Computed values

ZrVAs [I4/mmm]; r²SCAN+rVV10; magnetization M: 0.00 μB/atom